DFT results

formula & symmetry & method & remark & result \\
\hline
TaAlN2 & P-3m1 & GGA-PBE & - & volume of the conventional unit cell 39.11 Å³; number of formula units Z 1 \\
Sc2AlGaN4 & Pmmm & PET-OMat-S (machine-learned potential) & - & volume of the conventional unit cell 84.07 Å³; number of atoms in the cell 8; volume per atom 10.51 Å³ \\
Zr4PdPt & P4/mcc & r²SCAN & - & volume of the conventional unit cell (Z = 2) 242.9 Å³ \\
Ca2CdO3 & P-3m1 & GGA-PBEsol & - & volume of the conventional unit cell 80.20 Å³; number of atoms in the cell 6 \\
ThRh2Ge2 & I4/mmm & r²SCAN & - & volume of the conventional unit cell 181.3 Å³; number of atoms in the cell 10 \\
AgCuZnSiTe3Se & P1 & GGA-PBEsol & - & volume of the conventional unit cell 208.2 Å³; number of formula units Z 1 \\
BeCu2Br4 & I-42m & PET-OMat-S+D3(BJ) (machine-learned potential) & - & volume of the conventional unit cell (Z = 2) 319.8 Å³; volume per atom 22.84 Å³ \\
PbGe & P3m1 & r²SCAN & - & volume of the conventional unit cell (6 atoms) 181.6 Å³ \\
KLi2AsSe4 & I-42m & r2SCAN+rVV10 & - & volume of the conventional unit cell 403.4 Å³; number of atoms in the cell 16 \\
BaZn3In & I4mm & HSE & - & volume of the conventional unit cell (10 atoms) 246.8 Å³ \\
Ta5Ge3 & I4/mcm & optB88-vdW & - & volume of the conventional unit cell 535.7 Å³; number of atoms in the cell 32; volume per atom 16.74 Å³ \\
Ta2GeSi3 & Amm2 & SevenNet-0 (machine-learned potential) & - & volume of the conventional unit cell (12 atoms) 186.3 Å³; volume per atom 15.53 Å³ \\
Cd2SeTe & R3m & Stillinger-Weber (force field) & - & volume of the conventional unit cell (hexagonal axes, 12 atoms) 368.7 Å³ \\
BaMg2As2O8 & R-3 & HSE & - & volume of the conventional unit cell (hexagonal axes, Z = 3) 517.0 Å³; volume per atom 13.26 Å³ \\
RbCaAuS2 & Cmme & vdW-DF-C09 & doubtful: it relaxed to a cell whose proportions differ from the given one's by over 8% & volume of the conventional unit cell 554.5 Å³; number of formula units Z 4 \\
Ti5Ir3Ga2 & P3m1 & PET-OMat-S (machine-learned potential) & - & volume of the conventional unit cell (10 atoms) 158.1 Å³ \\
BaAlGe & P-6m2 & r²SCAN & - & volume of the conventional unit cell (Z = 1) 85.41 Å³; volume per atom 28.47 Å³ \\
CaMg2Sn2 & P4/nmm & r²SCAN & - & volume of the conventional unit cell 268.4 Å³; number of atoms in the cell 10; volume per atom 26.84 Å³ \\
Pd2Te2I3Br & Pm & r2SCAN+D3(BJ) & - & volume of the conventional unit cell 238.5 Å³; number of formula units Z 1 \\
Zr3Ta3Si4 & Amm2 & MS1 & - & volume of the conventional unit cell (20 atoms) 339.1 Å³ \\
Nb5Rh & P2/m & GGA-PBEsol & - & volume of the conventional unit cell (Z = 1) 100.5 Å³ \\
Li2SrSnS4 & I-42m & CHGNet 0.3.0 (machine-learned potential) & - & volume of the conventional unit cell 361.4 Å³; number of formula units Z 2 \\
Sn2SSeTe2 & P3m1 & optB88-vdW & - & volume of the conventional unit cell 176.3 Å³; number of atoms in the cell 6 \\
C8H6N4O8 & P2_1/c & r2SCAN+rVV10 & - & volume of the conventional unit cell 545.5 Å³; number of atoms in the cell 52 \\
NbCu4 & P63/mmc & r²SCAN & - & volume of the conventional unit cell 131.6 Å³; number of atoms in the cell 10; volume per atom 13.16 Å³ \\
alpha-titanium & - & LDA & - & volume of the conventional unit cell (2 atoms) 32.36 Å³ \\
SrZn2GaPb & Fmm2 & PET-OMAD-S (machine-learned potential) & - & volume of the conventional unit cell (Z = 4) 451.2 Å³; volume per atom 22.56 Å³ \\
Ag2AlSn3Ge3 & Pmma & r²SCAN & - & volume of the conventional unit cell (72 atoms) 1786 Å³ \\
lithium bismuthate & R3c & GGA-PBEsol & - & volume of the conventional unit cell (hexagonal axes, Z = 6) 349.1 Å³ \\
scheelite calcium tungsten oxide & - & r²SCAN & - & volume of the conventional unit cell 311.8 Å³; number of atoms in the cell 24 \\
Sr3PtO4 & I4/mmm & LDA & - & volume of the conventional unit cell (Z = 2) 237.2 Å³; volume per atom 14.82 Å³ \\
barium indium niobate & Fm-3m & HSE & - & volume of the conventional unit cell 568.2 Å³; number of formula units Z 4 \\